First-principles data

compound & symmetry & functional & result \\
\hline
Ca4CdO5 & I4/m & DFT (r2SCAN) & electron mass (in the ab plane) 0.43 m_e; electron mass (along c) 0.45 m_e \\
InOF & Fddd & DFT (r2SCAN) & electron mass (along b) 0.26 m_e; electron mass (along a) 0.27 m_e; electron mass (along c) 0.28 m_e \\
PbSO3 & Pnma & DFT (r2SCAN) & electron mass (along b) 0.82 m_e; electron mass (along c) 1.1 m_e; electron mass (along a) 1.7 m_e \\
matlockite-type BaBrF & P4/nmm & r2SCAN+rVV10 & electron mass (in the ab plane) 0.42 m_e; electron mass (along c) 0.92 m_e \\
CsNaHgSe & P4/nmm, No. 129 & r2SCAN+rVV10 & electron mass (in the ab plane) 0.24 m_e; electron mass (along c) 0.76 m_e \\
C34H26Co2N8O10 & P-1, No. 2 & r2SCAN+rVV10 & electron mass (at 16° from [1−11]) 36 m_e \\
KPdScCl6 & P312, No. 149 & r2SCAN+rVV10 & electron mass (in the ab plane) 8.1 m_e \\
CaYAgSe3 & Cmcm & DFT (r2SCAN) & electron mass (along a) 0.42 m_e; electron mass (along c) 1.4 m_e; electron mass (along b) 1.7 m_e \\
Rb3La2YSe6 & C2/m, No. 12 & r2SCAN+rVV10 & electron mass (along b) 0.58 m_e; electron mass (at 6° from a) 0.59 m_e; electron mass (at 6° from the normal to the ab plane) 0.70 m_e \\
Na4SnS4 & P-421c, No. 114 & DFT (r2SCAN) & electron mass (in the ab plane) 0.37 m_e; electron mass (along c) 0.41 m_e \\
C13H14O2S2 & P-1, No. 2 & r2SCAN+rVV10 & electron mass (at 6° from a) 2.1 m_e; electron mass (at 21° from b) 19 m_e; electron mass (at 17° from the normal to the ab plane) 24 m_e \\
Ba2MgC6O6N6 & R-3, No. 148 & DFT (r2SCAN) & electron mass (in the ab plane) 1.9 m_e; electron mass (along c) 2.9 m_e \\